Calculated properties

Task: estimate the r2SCAN+U result for MoO2Te (space group P-1, no. 2).
Answer: ⟨q_Bader⟩(Mo) 1.94 e, ⟨q_Bader⟩(O) -1.27 e and ⟨q_Bader⟩(Te) 0.60 e

Task: estimate the DFT (r2SCAN) result for Ba2Pd4ZnSb3 (space group P-4m2).
Answer: absolute value of the nuclear quadrupole coupling constant of zinc 12.7 MHz and maximum zinc nuclear quadrupole resonance (NQR) frequency 3.80 MHz

Q: What does r2SCAN+U give for the (01-12) face of VSiF6 (space group R-3, no. 148) (top layer F, then 2 F, from the bulk band edges)?
A: The CBM depth below vacuum is 1.96 eV.

Q: What does r2SCAN+rVV10 give for CdH10C8O12 (space group P-1, no. 2)?
A: The second-order elastic constant C44 is 19.9 GPa, the second-order elastic constant C55 is 17.6 GPa, the second-order elastic constant C66 is 32.0 GPa, the second-order elastic constant C14 is -1.2 GPa, the second-order elastic constant C15 is 7.1 GPa and the second-order elastic constant C16 is -31.4 GPa.

Q: What does r2SCAN+rVV10 give for C2H6F3NOSi (space group P2_1/c, no. 14)?
A: The number of electrons in occupied 2p states per N atom is 3.1, the DOS-weighted average of E − E_VBM over occupied N 2p states is -4.23 eV, the number of electrons in occupied 1s states per H atom is 0.7, the DOS-weighted average of E − E_VBM over occupied H 1s states is -4.43 eV, the number of electrons in occupied 3p states per Si atom is 0.8 and the DOS-weighted average of E − E_VBM over occupied Si 3p states is -5.20 eV.

Q: What does DFT (r2SCAN) give for KZn2(BO3)Cl2 (space group R32, no. 155)?
A: The powder SHG coefficient is 0.42 pm/V, the d_max for E(2ω) ∥ E(ω) is 0.60 pm/V and the Miller coefficient is 0.152 pm/V.

Task: estimate the DFT (r2SCAN) result for Ti3Au4In (space group P4/mmm).
Answer: unscreened Drude plasma energy 4.19 eV, lowest of the three principal unscreened plasma energies 3.54 eV, energy of the lowest-lying plasmon 11.62 eV, LSPR quality factor −ε′/ε″ (λ = 633 nm) 0.20, total solar absorptance of an opaque surface 42 % and luminous transmittance of a 10 nm thick film 29 %

Q: What does DFT (r2SCAN) give for gallium titanium nitride (GaTi8N4) (space group I4/m, no. 87)?
A: The plasma frequency is 2.67 eV, the Fermi-surface rms average of v_F is 2.60 ×10⁵ m/s, the resistivity–mean free path product (ρλ) is 19.3 ×10⁻¹⁶ Ω m², the ω_p,min is 1.88 eV, the Drude plasma energy (maximum over directions) is 3.77 eV and the ρλ product along the best axis is 10.5 ×10⁻¹⁶ Ω m².

Task: estimate the r2SCAN+U result for scandium chromium oxide (Sc2Cr2O7) (space group C2/m, no. 12).
Answer: number of electrons in occupied 3d states per Sc atom 1.1, DOS-weighted average of E − E_VBM over occupied Sc 3d states -3.90 eV, number of electrons in occupied 3d states per Cr atom 3.9, DOS-weighted average of E − E_VBM over occupied Cr 3d states -3.36 eV, number of electrons in occupied 2p states per O atom 4.9 and DOS-weighted average of E − E_VBM over occupied O 2p states -3.47 eV

Q: What does MS-B86bl give for the (100) face of LaAg4Al2 intermetallic (space group I4/mmm, no. 139) (3.5 Å thick) (remark: doubtful)?
A: The DOS near E_F (about ±0.2 eV) is 0.558 states/eV per atom.

Task: estimate the r2SCAN+U and HSE06 result for calcium zinc nickel fluoride (CaZnNiF6) (space group P4_2nm, no. 102).
Answer: largest squared electromechanical coupling factor for thickness-shear vibration 0.0 %, max. e31,f (clamped film) 0.02 C/m² and maximum harvesting FOM (e_31,f)²/(ε_0ε_r) 0.01 GPa

Task: estimate the r2SCAN+rVV10 with HSE06 band edges result for the NiAl(110)/SrHfO3(001) interface.
Answer: n-type Schottky barrier 1.90 eV

Task: estimate the DFT (r2SCAN) result for a cadmium-for-indium substitution (CdIn) in titanium palladium indium antimonide (Ti2Pd2InSb) (space group Fdd2, no. 43) (1-in-4 replacement).
Answer: net spin magnetic moment per cell 0.999 Bohr magnetons and largest atomic spin magnetic moment 0.253 Bohr magnetons

Task: estimate the DFT (r2SCAN) result for YMgIn intermetallic (space group P-62m, no. 189).
Answer: 1D u_rms(Y) at 298 K 0.092 Å, 1D u_rms(Mg) at 298 K 0.102 Å and 1D u_rms(In) at 298 K 0.091 Å

Q: What does DFT (r2SCAN) give for Na9GdGe4S12 (space group C2, no. 5)?
A: The V_zz at the Gd nucleus is -5.64 ×10²¹ V/m², the EFG asymmetry parameter η at the Gd site is 0.74, the absolute value of the nuclear quadrupole coupling constant of gadolinium is 173 MHz and the maximum gadolinium nuclear quadrupole resonance (NQR) frequency is 94.2 MHz.

Task: estimate the r2SCAN+rVV10 result for HfVTe4 (space group P2/m).
Answer: calculated single-layer band gap 0.00 eV

Q: What does r2SCAN+rVV10 give for Ba2AsSe5 (space group Cm, no. 8)?
A: The Fermi-level density of states is 0.21 per eV per atom.

Task: estimate the DFT-PBEsol result for Ba2GaSn intermetallic (space group Amm2, no. 38).
Answer: minimum optical phonon frequency ω_min at the Γ point (imaginary modes negative) 58.43 cm-1

Q: What does DFT (r2SCAN) give for Au11Bi3 intermetallic (space group Immm, no. 71)?
A: The lightness (L*) is 86, the a* is -1, the color parameter b* is 5 and the colour coordinate C* (CIELAB) is 5.

Task: estimate the hybrid DFT (HSE06) result for K2HgSnSe4 (space group I-42m) (at 1 GPa).
Answer: calculated lowest direct bandgap 2.448 eV

Q: What does r2SCAN with HSE06 band edges give for a nitrogen-for-oxygen substitution (NO) in zinc scandium oxide (ZnSc2O4) (space group Fd-3m, no. 227)?
A: The full width at half maximum of the emission band at 300 K for electron capture at charge 0 is 0.68 eV.

Task: estimate the hybrid DFT (HSE06) result for a magnesium antisite on the silicon site (MgSi) in Mg2SiO4 (space group Cmc2_1, no. 36) (remark: further charges may be stable).
Answer: (−/2−) CTL above the VBM 1.24 eV and (−/2−) CTL below the CBM 5.51 eV

Q: What does DFT (r2SCAN) give for TbMnSi (space group P4/nmm)?
A: The ratio of absorption cross-section to particle volume for a small sphere suspended in water at wavelengths of 400 to 700 nm is 15 μm²/μm³ and the ratio of absorption cross-section to particle volume for a small sphere suspended in water at wavelengths of 700 to 1350 nm is 4.4 μm²/μm³.

Q: What does DFT-PBEsol give for the (110) face of Nb3Cu2 intermetallic (space group I4/mmm, no. 139) (9.2 Å thick)?
A: The calculated bandgap energy is 0.00 eV.

Task: estimate the DFT (r2SCAN) result for Sc3Mg2In intermetallic (space group P4/mmm, no. 123).
Answer: ρλ along the worst axis 20.9 ×10⁻¹⁶ Ω m²

Q: What does DFT-PBEsol give for the (100) surface of Nb2S (space group C2/m) (20.4 Å film)?
A: The specific surface energy is 1.18 J/m2.

Q: What does r2SCAN+rVV10 give for YTe2 (space group C2/m)?
A: The imaginary part of the interband dielectric function at 3 eV is 11 and the imaginary part of the interband dielectric function at 5 eV is 10.

Task: estimate the DFT (r2SCAN) result for MnFeNi14 intermetallic (space group P4/mmm, no. 123).
Answer: Mn magnetic moment 3.50 Bohr magnetons and Fe magnetic moment 3.15 Bohr magnetons

Q: What does r2SCAN+rVV10 give for C16H19NO3S (space group P21)?
A: The NN C–H separation is 1.08 Å, the NN C–O separation is 1.23 Å, the minimum C–C interatomic distance is 1.35 Å, the NN O–S separation is 1.44 Å and the NN C–N separation is 1.47 Å.

Task: estimate the WC result for magnesium mercury telluride (Mg3HgTe4) (space group P-43m, no. 215) (uniaxial strain ε = +3% along [001]).
Answer: calculated lowest direct bandgap 1.141 eV

Q: What does r2SCAN+rVV10 give for hafnium tin telluride (Hf4SnTe5) (space group C2/m, no. 12)?
A: The lightness (L*) is 69, the a* is 1, the color parameter b* is 2 and the colour coordinate C* (CIELAB) is 2.

Q: What does DFT (r2SCAN) give for lanthanum silicide (LaSi) (space group Cmcm, no. 63)?
A: The volume scaling exponent of the magnetic moment is 7.28 and the modulus of hydrostatic compression is 65.0 GPa.